Calculated properties

compound, symmetry, case, method, remark, result
Cd8Te7Se, F-43m, holes, HSE06 + SOC, -, Seebeck coefficient at 300 K (doping 1e+18 per cm³) 467 μV/K; Seebeck coefficient at 300 K (doping 1e+19 per cm³) 273 μV/K; Seebeck coefficient at 300 K (doping 1e+20 per cm³) 108 μV/K; Seebeck coefficient at 300 K (doping 1e+21 per cm³) 29 μV/K
MgHfWO6, P42nm, electrons, HSE06 + SOC, -, Seebeck coefficient at 300 K (doping 1e+18 per cm³) -666 μV/K; Seebeck coefficient at 300 K (doping 1e+19 per cm³) -467 μV/K; Seebeck coefficient at 300 K (doping 1e+20 per cm³) -271 μV/K; Seebeck coefficient at 300 K (doping 1e+21 per cm³) -93 μV/K
SbS2, C2/m, electrons in the conduction band, r2SCAN + SOC, -, Seebeck coefficient at 300 K (doping 1e+18 per cm³) -536 μV/K; Seebeck coefficient at 300 K (doping 1e+19 per cm³) -339 μV/K; Seebeck coefficient at 300 K (doping 1e+20 per cm³) -146 μV/K; Seebeck coefficient at 300 K (doping 1e+21 per cm³) -37 μV/K
Sb8Te9, R-3m, hole transport, HSE06 + SOC, -, Seebeck coefficient at 300 K (doping 1e+18 per cm³) 56 μV/K; Seebeck coefficient at 300 K (doping 1e+19 per cm³) 80 μV/K; Seebeck coefficient at 300 K (doping 1e+20 per cm³) 65 μV/K; Seebeck coefficient at 300 K (doping 1e+21 per cm³) 38 μV/K
CsDyS2, R-3m, holes, HSE06, -, Seebeck coefficient at 300 K (doping 1e+18 per cm³) 570 μV/K; Seebeck coefficient at 300 K (doping 1e+19 per cm³) 373 μV/K; Seebeck coefficient at 300 K (doping 1e+20 per cm³) 187 μV/K; Seebeck coefficient at 300 K (doping 1e+21 per cm³) 64 μV/K
tetragonal yttrium tantalate, I4_1/a, hole transport, r2SCAN + SOC, -, Seebeck coefficient at 300 K (doping 1e+18 per cm³) 732 μV/K; Seebeck coefficient at 300 K (doping 1e+19 per cm³) 534 μV/K; Seebeck coefficient at 300 K (doping 1e+20 per cm³) 339 μV/K; Seebeck coefficient at 300 K (doping 1e+21 per cm³) 159 μV/K
cesium hexachlorotitanate, Fm-3m, hole transport, r2SCAN + SOC, -, Seebeck coefficient at 300 K (doping 1e+18 per cm³) 742 μV/K; Seebeck coefficient at 300 K (doping 1e+19 per cm³) 544 μV/K; Seebeck coefficient at 300 K (doping 1e+20 per cm³) 347 μV/K; Seebeck coefficient at 300 K (doping 1e+21 per cm³) 158 μV/K
ordered Ga0.5Al0.5Sb, I-42d, hole transport, r2SCAN + SOC, "The undoped crystal's own electrons and holes change the coefficient by 10 μV/K or more up to 10¹⁸ per cm³ at 900 K, and the second set's often at heavier doping and lower temperature too. Those values hang on the gap, and on giving electrons and holes the same relaxation time. r2SCAN usually makes a gap too narrow. HSE06 gives these bands a gap of 1.23 eV", Seebeck coefficient at 300 K (doping 1e+18 per cm³) 406 μV/K; Seebeck coefficient at 300 K (doping 1e+19 per cm³) 217 μV/K; Seebeck coefficient at 300 K (doping 1e+20 per cm³) 76 μV/K; Seebeck coefficient at 300 K (doping 1e+21 per cm³) 27 μV/K
calcium rhodium oxide CaRh2O4, Pnma, electrons in the conduction band, HSE06 + SOC, -, Seebeck coefficient at 300 K (doping 1e+18 per cm³) -498 μV/K; Seebeck coefficient at 300 K (doping 1e+19 per cm³) -302 μV/K; Seebeck coefficient at 300 K (doping 1e+20 per cm³) -128 μV/K; Seebeck coefficient at 300 K (doping 1e+21 per cm³) -72 μV/K
pyrite-type PbO2, Pa-3, electrons, r2SCAN + SOC, "The undoped crystal's own electrons and holes change the coefficient by 10 μV/K or more up to 10¹⁹ per cm³ at 300 K, up to 10²⁰ at 600 K and up to 10²⁰ at 900 K, and the second set's often at heavier doping and lower temperature too. Those values, of which some even have their sign reversed, hang on the overlap, and on giving electrons and holes the same relaxation time. r2SCAN can close a real gap. HSE06 gives these bands no gap", Seebeck coefficient at 300 K (doping 1e+18 per cm³) 11 μV/K; Seebeck coefficient at 300 K (doping 1e+19 per cm³) 3 μV/K; Seebeck coefficient at 300 K (doping 1e+20 per cm³) -44 μV/K
rubidium dodecahydro-closo-dodecaborate, Fm-3, hole transport, r2SCAN + SOC, "The holes are so heavy that they may hop rather than move in bands, which the calculation assumes", Seebeck coefficient at 300 K (doping 1e+18 per cm³) 882 μV/K; Seebeck coefficient at 300 K (doping 1e+19 per cm³) 683 μV/K; Seebeck coefficient at 300 K (doping 1e+20 per cm³) 485 μV/K; Seebeck coefficient at 300 K (doping 1e+21 per cm³) 288 μV/K
sodium orthothioborate, C2/c, hole transport, HSE06 + SOC, -, Seebeck coefficient at 300 K (doping 1e+18 per cm³) 707 μV/K; Seebeck coefficient at 300 K (doping 1e+19 per cm³) 509 μV/K; Seebeck coefficient at 300 K (doping 1e+20 per cm³) 313 μV/K; Seebeck coefficient at 300 K (doping 1e+21 per cm³) 138 μV/K
ordered YAgTe1.5Se0.5, Cm, electrons in the conduction band, HSE06 + SOC, -, Seebeck coefficient at 300 K (doping 1e+18 per cm³) -500 μV/K; Seebeck coefficient at 300 K (doping 1e+19 per cm³) -302 μV/K; Seebeck coefficient at 300 K (doping 1e+20 per cm³) -117 μV/K; Seebeck coefficient at 300 K (doping 1e+21 per cm³) -39 μV/K
Bi6HfO8(PO4)2, C2, electrons, r2SCAN + SOC, -, Seebeck coefficient at 300 K (doping 1e+18 per cm³) -522 μV/K; Seebeck coefficient at 300 K (doping 1e+19 per cm³) -325 μV/K; Seebeck coefficient at 300 K (doping 1e+20 per cm³) -140 μV/K; Seebeck coefficient at 300 K (doping 1e+21 per cm³) -18 μV/K
ytterbium zinc arsenide YbZn2As2, P-3m1, electrons in the conduction band, HSE06 + SOC, -, Seebeck coefficient at 300 K (doping 1e+18 per cm³) -478 μV/K; Seebeck coefficient at 300 K (doping 1e+19 per cm³) -282 μV/K; Seebeck coefficient at 300 K (doping 1e+20 per cm³) -108 μV/K; Seebeck coefficient at 300 K (doping 1e+21 per cm³) -32 μV/K
SrBr2·H2O, Pnma, electrons in the conduction band, r2SCAN + SOC, -, Seebeck coefficient at 300 K (doping 1e+18 per cm³) -349 μV/K; Seebeck coefficient at 300 K (doping 1e+19 per cm³) -165 μV/K; Seebeck coefficient at 300 K (doping 1e+20 per cm³) -46 μV/K
pertechnetyl fluoride, P2_1/c, electrons in the conduction band, r2SCAN + SOC, -, Seebeck coefficient at 300 K (doping 1e+18 per cm³) -706 μV/K; Seebeck coefficient at 300 K (doping 1e+19 per cm³) -508 μV/K; Seebeck coefficient at 300 K (doping 1e+20 per cm³) -312 μV/K; Seebeck coefficient at 300 K (doping 1e+21 per cm³) -133 μV/K
PtSi3As2, P1, hole transport, r2SCAN + SOC, "The undoped crystal's own electrons and holes change the coefficient by 10 μV/K or more up to 10¹⁸ per cm³ at 600 K and up to 10¹⁹ at 900 K, and the second set's often at heavier doping and lower temperature too. Those values, of which some even have their sign reversed, hang on the gap, and on giving electrons and holes the same relaxation time. r2SCAN usually makes a gap too narrow. HSE06 gives these bands a gap of 0.76 eV", Seebeck coefficient at 300 K (doping 1e+18 per cm³) 490 μV/K; Seebeck coefficient at 300 K (doping 1e+19 per cm³) 301 μV/K; Seebeck coefficient at 300 K (doping 1e+20 per cm³) 145 μV/K; Seebeck coefficient at 300 K (doping 1e+21 per cm³) 44 μV/K
ZnMoTeO6, P21212, electrons, r2SCAN + SOC, -, Seebeck coefficient at 300 K (doping 1e+18 per cm³) -645 μV/K; Seebeck coefficient at 300 K (doping 1e+19 per cm³) -447 μV/K; Seebeck coefficient at 300 K (doping 1e+20 per cm³) -256 μV/K; Seebeck coefficient at 300 K (doping 1e+21 per cm³) -97 μV/K
In2Te2S, Imm2, hole transport, r2SCAN + SOC, -, Seebeck coefficient at 300 K (doping 1e+18 per cm³) 417 μV/K; Seebeck coefficient at 300 K (doping 1e+19 per cm³) 235 μV/K; Seebeck coefficient at 300 K (doping 1e+20 per cm³) 121 μV/K; Seebeck coefficient at 300 K (doping 1e+21 per cm³) 61 μV/K
Ca6Se5S, C2/m, hole transport, r2SCAN + SOC, -, Seebeck coefficient at 300 K (doping 1e+18 per cm³) 490 μV/K; Seebeck coefficient at 300 K (doping 1e+19 per cm³) 295 μV/K; Seebeck coefficient at 300 K (doping 1e+20 per cm³) 122 μV/K; Seebeck coefficient at 300 K (doping 1e+21 per cm³) 36 μV/K
Ag2TeSe2S, Cc, holes, r2SCAN + SOC, "The undoped crystal's own electrons and holes change the coefficient by 10 μV/K or more up to 10¹⁸ per cm³ at 600 K and up to 10¹⁹ at 900 K, and the second set's often at heavier doping and lower temperature too. Those values hang on the gap, and on giving electrons and holes the same relaxation time. r2SCAN usually makes a gap too narrow. HSE06 gives these bands a gap of 1.24 eV", Seebeck coefficient at 300 K (doping 1e+18 per cm³) 515 μV/K; Seebeck coefficient at 300 K (doping 1e+19 per cm³) 325 μV/K; Seebeck coefficient at 300 K (doping 1e+20 per cm³) 167 μV/K; Seebeck coefficient at 300 K (doping 1e+21 per cm³) 53 μV/K
beta-quartz-type aluminium phosphate, -, electrons in the conduction band, HSE06 + SOC, -, Seebeck coefficient at 300 K (doping 1e+18 per cm³) -413 μV/K; Seebeck coefficient at 300 K (doping 1e+19 per cm³) -220 μV/K; Seebeck coefficient at 300 K (doping 1e+20 per cm³) -72 μV/K
ammonium beryllium phosphate, Pna2_1, hole transport, r2SCAN + SOC, -, Seebeck coefficient at 300 K (doping 1e+18 per cm³) 686 μV/K; Seebeck coefficient at 300 K (doping 1e+19 per cm³) 488 μV/K; Seebeck coefficient at 300 K (doping 1e+20 per cm³) 293 μV/K; Seebeck coefficient at 300 K (doping 1e+21 per cm³) 121 μV/K
ordered ZnSe0.8S0.2, R3m, electrons in the conduction band, HSE06 + SOC, -, Seebeck coefficient at 300 K (doping 1e+18 per cm³) -254 μV/K; Seebeck coefficient at 300 K (doping 1e+19 per cm³) -93 μV/K; Seebeck coefficient at 300 K (doping 1e+20 per cm³) -24 μV/K
Bi2GeO5, Cmc2_1, hole transport, HSE06 + SOC, -, Seebeck coefficient at 300 K (doping 1e+18 per cm³) 633 μV/K; Seebeck coefficient at 300 K (doping 1e+19 per cm³) 436 μV/K; Seebeck coefficient at 300 K (doping 1e+20 per cm³) 245 μV/K; Seebeck coefficient at 300 K (doping 1e+21 per cm³) 104 μV/K
CaCl2·2H2O, Pbcn, electrons in the conduction band, HSE06 + SOC, -, Seebeck coefficient at 300 K (doping 1e+18 per cm³) -391 μV/K; Seebeck coefficient at 300 K (doping 1e+19 per cm³) -202 μV/K; Seebeck coefficient at 300 K (doping 1e+20 per cm³) -62 μV/K
potassium gold selenide KAuSe2, P4/mbm, hole transport, r2SCAN + SOC, "The undoped crystal's own electrons and holes change the coefficient by 10 μV/K or more up to 10¹⁹ per cm³ at 900 K, and the second set's often at heavier doping and lower temperature too. Those values, of which some even have their sign reversed, hang on the gap, and on giving electrons and holes the same relaxation time. r2SCAN usually makes a gap too narrow. HSE06 gives these bands a gap of 1.60 eV", Seebeck coefficient at 300 K (doping 1e+18 per cm³) 582 μV/K; Seebeck coefficient at 300 K (doping 1e+19 per cm³) 384 μV/K; Seebeck coefficient at 300 K (doping 1e+20 per cm³) 194 μV/K; Seebeck coefficient at 300 K (doping 1e+21 per cm³) 67 μV/K
Ba(BF4)(PF6), P-62m, electrons in the conduction band, r2SCAN + SOC, -, Seebeck coefficient at 300 K (doping 1e+18 per cm³) -436 μV/K; Seebeck coefficient at 300 K (doping 1e+19 per cm³) -242 μV/K; Seebeck coefficient at 300 K (doping 1e+20 per cm³) -85 μV/K
Al2Se2S, Imm2, holes, r2SCAN + SOC, -, Seebeck coefficient at 300 K (doping 1e+18 per cm³) 589 μV/K; Seebeck coefficient at 300 K (doping 1e+19 per cm³) 392 μV/K; Seebeck coefficient at 300 K (doping 1e+20 per cm³) 204 μV/K; Seebeck coefficient at 300 K (doping 1e+21 per cm³) 62 μV/K
lanthanum bismuth oxide La4Bi2O9, P1, hole transport, HSE06 + SOC, -, Seebeck coefficient at 300 K (doping 1e+18 per cm³) 668 μV/K; Seebeck coefficient at 300 K (doping 1e+19 per cm³) 470 μV/K; Seebeck coefficient at 300 K (doping 1e+20 per cm³) 271 μV/K; Seebeck coefficient at 300 K (doping 1e+21 per cm³) 79 μV/K
barium bismuth vanadium oxide Ba2BiVO6, Cmc2_1, hole transport, r2SCAN + SOC, "The holes are so heavy that they may hop rather than move in bands, which the calculation assumes", Seebeck coefficient at 300 K (doping 1e+18 per cm³) 705 μV/K; Seebeck coefficient at 300 K (doping 1e+19 per cm³) 507 μV/K; Seebeck coefficient at 300 K (doping 1e+20 per cm³) 308 μV/K; Seebeck coefficient at 300 K (doping 1e+21 per cm³) 107 μV/K